Simulation summary

U2Ta [I4/mmm] by HSE06 -> calculated band-gap energy 0.00 eV